First-principles data

Calculations on fcc calcium (+1.5% shear strain between [001] and [110]) with r2SCAN yield an electron mean free path (EMFP) at 300 K of 24.64 nm.

With PBEsol, we obtain for C15 ZrZn2 (Fd-3m) an electron mean free path (EMFP) at 300 K of 1.776 nm.

Calculations on TaW2Nb (F-43m) (on the lattice of TaW2Mo) with r2SCAN (remark: doubtful) yield an electron mean free path (EMFP) at 300 K of 11.61 nm.